DFT results

* CuMgS2 (P3m1): DFT (LDA) unit cell volume (4 atoms) 77.63 Å³, volume per atom 19.41 Å³